Simulation summary

r²SCAN gives Pt3PdCoNiGe6 (Pm) a volume of the conventional unit cell (12 atoms) of 178.8 Å³. GGA-PBE gives Li<sub>2</sub>CuMo<sub>2</sub>O<sub>8</sub> (P-1, no. 2) a volume of the conventional unit cell (Z = 1) of 148.7 Å³. GGA-PBEsol predicts that CoO (R3m) has a volume of the conventional unit cell (hexagonal axes) of 63.38 Å³, a number of atoms in the cell of 6 and a volume per atom of 10.56 Å³. r²SCANh predicts that SrW<sub>2</sub>O<sub>6</sub> (C2/m, no. 12) has a volume of the conventional unit cell (18 atoms) of 250.7 Å³. r²SCAN predicts that Ti<sub>2</sub>PdPtCu<sub>2</sub>Ga<sub>2</sub> (P-4m2, no. 115) has a volume of the conventional unit cell of 113.8 Å³ and a number of atoms in the cell of 8. r²SCAN+rVV10 predicts that Hf<sub>4</sub>Ni<sub>7</sub>PdSn<sub>4</sub> (P-43m, no. 215) has a volume of the conventional unit cell (16 atoms) of 244.4 Å³. rev-vdW-DF2 gives Li<sub>2</sub>Pd (R3m, no. 160) a volume of the conventional unit cell (hexagonal axes, Z = 3) of 140.7 Å³. PET-OMat-S (machine-learned potential) gives TaTiNb<sub>4</sub>Si<sub>4</sub> (P4/m, no. 83) a volume of the conventional unit cell (10 atoms) of 158.8 Å³ and a volume per atom of 15.88 Å³.